compound  space group  case  theory  remark  result
Zr2NbC  P-6m2  -  HISS  -  cell volume per atom 17.4 Å^3/atom
PdV2O6  P42/mnm, No. 136  -  r2SCAN+U  -  formation energy -1.85 eV per atom
Y2AuZn  P4/mmm  -  HSE  -  elastic stiffness c13 46.76 GPa; elastic stiffness c33 120.9 GPa; elastic stiffness c44 45.09 GPa; isotropic Poisson ratio (VRH) 0.262; longitudinal sound velocity vl (polycrystalline) 4.034 km s⁻¹; polycrystalline shear wave velocity 2.292 km s⁻¹
KAu4Sn2  I-4c2, No. 120  -  r²SCAN  -  interband imaginary permittivity ε″ at 0.5 eV 45; interband imaginary permittivity ε″ at 0.75 eV 22; interband imaginary permittivity ε″ at 1 eV 19; interband imaginary permittivity ε″ at 1.25 eV 17; interband imaginary permittivity ε″ at 1.5 eV 19; interband imaginary permittivity ε″ at 2 eV 17
YSb3Se6  P21/m, No. 11  -  r2SCAN + spin-orbit coupling  -  SOC-induced valence-band spin splitting 0.00 meV; spin-splitting parameter α of the valence band 0.00 eV Å; spin-splitting energy ΔE (CB) 0.00 meV; conduction-band spin-splitting coefficient α 0.00 eV Å
RbCrSe2O8  P-3, No. 147  -  GGA-PBEsol  doubtful  orientationally averaged effective hole mass (harmonic average) 9.033 mₑ
Pb2HgO2Cl2  C2/m, No. 12  n-type conduction  HSE06 + spin-orbit coupling  -  maximum S²σ/τ at 300 K for abs(S) ≥ 100 μV/K 3.6 ×10¹⁰ W/(m K² s)
Au3InSb2  I4/mmm, No. 139  -  SevenNet-l3i5 (machine-learned potential)  -  elastic stiffness c44 5.86 GPa; isotropic Poisson ratio (VRH) 0.431; longitudinal sound velocity vl (polycrystalline) 2.801 km s⁻¹; polycrystalline shear wave velocity 0.974 km s⁻¹; θD from the mean sound velocity 114.0 K
TiSnTe3  Pnma  -  r2SCAN+rVV10  -  cell volume per atom 30.3 Å^3/atom
Ra4As3PH4  R3m, No. 160  -  r²SCAN  -  computed band gap 1.22 eV
Ti3Si0.25As0.75  P42/n  random alloy  r²SCAN  -  cell volume per atom 16.4 Å^3/atom
In4GaSn2  R-3m, No. 166  -  r²SCAN  -  interband imaginary permittivity ε″ at 3 eV 8.9; interband imaginary permittivity ε″ at 5 eV 2.2
Zr4Co3Zn  Pmm2, No. 25  -  r²SCAN  -  DOS at EF 0.61 per eV per atom
caesium tetrachloroferrate(III) (CsFeCl4)  Pnma, No. 62  -  r2SCAN+U+rVV10  -  EFG Vzz (Cs) -3.72 ×10²¹ V/m²; EFG asymmetry parameter η at the Cs site 0.08; size of the Cs NMR quadrupolar coupling CQ 0.309 MHz; max. NQR freq. (Cs) 0.066 MHz; EFG Vzz (Fe) -1.05 ×10²¹ V/m²; EFG asymmetry parameter η at the Fe site 0.37
AsPO5  C2/c  electrons  r2SCAN + spin-orbit coupling  -  Seebeck coefficient at 900 K and a carrier concentration of 1e+18 cm⁻³ -617 μV K⁻¹; Seebeck coefficient at 900 K and a carrier concentration of 1e+19 cm⁻³ -419 μV K⁻¹; Seebeck coefficient at 900 K and a carrier concentration of 1e+20 cm⁻³ -230 μV K⁻¹; Seebeck coefficient at 900 K and a carrier concentration of 1e+21 cm⁻³ -90 μV K⁻¹
BaTb2NiO5  Immm, No. 71  -  r2SCAN+U  4f levels left out; 4f moments left out  rate of change of the band gap with pressure -29.6 meV/GPa; computed dE_g/d ln V 4.30 eV; computed derivative of the smallest direct gap with respect to ln V 3.38 eV; logarithmic derivative of the magnetic moment with respect to volume 0.04; bulk modulus under hydrostatic loading 145 GPa
MnGe2O6  P42/mnm, No. 136  -  r2SCAN+U  -  total magnetic moment per atom 0.33 μB/atom
La2RuPt3P4  P-4m2  -  r²SCAN  -  shortest Pt–P bond length 2.41 Å; shortest Ru–P bond length 2.49 Å; shortest La–P bond length 3.20 Å
MgHf2  I4/mmm  -  r²SCAN  -  λ_dip (reflectance) 430 nm; minimum reflectance of the dip 52 %
ordered BaZr0.5Ti0.5S3  Fm-3m, No. 225  -  TM  -  cell volume per atom 23.5 Å^3/atom
Zr3Tc2Zn  P-3m1  -  r²SCAN  -  formation energy -0.42 eV per atom
Mg2MnSbO6  P1, No. 1  121Sb nuclear gamma resonance (NGR) spectrum  r²SCAN  -  isomer shift at Sb nuclei (InSb standard) 7.72 mm/s; nuclear quadrupole coupling constant of antimony 4.60 mm/s; EFG Vzz (Sb) -10.5 ×10²¹ V/m²; EFG asymmetry parameter η at the Sb site 0.04
antimony selenide iodide (SbSeI)  Pnma, No. 62  n-type conduction  r2SCAN + spin-orbit coupling  -  maximum power factor per unit relaxation time (PF/τ) at 300 K 11 ×10¹⁰ W/(m K² s); maximum power factor per unit relaxation time (PF/τ) at 600 K 20 ×10¹⁰ W/(m K² s); maximum power factor per unit relaxation time (PF/τ) at 900 K 27 ×10¹⁰ W/(m K² s)
BaBi2Ga2O7  C2, No. 5  -  r²SCAN  -  formation energy -1.93 eV per atom
KLiMgTe2  P3m1  -  LDA+U  without LO-TO splitting  highest-frequency Γ mode without LO–TO splitting 319 cm⁻¹
AuCuCoSn  Pmmm, No. 47  -  WC  -  D(E) averaged from about 0.4 eV below to about 0.4 eV above EF 0.632 states/eV per atom
hexagonal lithium zinc antimonide  -  -  HSE  -  computed band gap 1.03 eV
Al3Zn2Sn  P4/mmm, No. 123  -  HSE  without LO-TO splitting  highest-frequency Γ mode without LO–TO splitting 223 cm⁻¹
ML SnO on an Ag(111) electrode  -  -  r2SCAN+rVV10 with HSE06 band edges  this method failed a lab check: a barrier's change between two contacts, against spectra  Schottky barrier Φn 1.35 eV; Schottky barrier Φp 2.64 eV
a-Ge48S25Se16In11  -  -  r2SCAN with HSE06's shift  a learned potential made the glass; this method failed a lab check: Tauc gap, between like materials  computed optical band gap Eg from the Tauc plot 0.614 eV
Rb2HfO3  Pnma, No. 62  -  r²SCAN  -  ρ 5.69 g/cm³; formation energy with respect to competing phases -50 meV atom⁻¹; energy of cohesion 5.43 eV per atom
TaC(001)–Ag(111) interface  -  -  r2SCAN+rVV10  -  work of interfacial separation per unit area 1.68 J/m2; work of adhesion (capped at twice the metal surface energy) 1.68 J/m2; contact angle (CA) 69 degrees; film–substrate separation 2.63 Å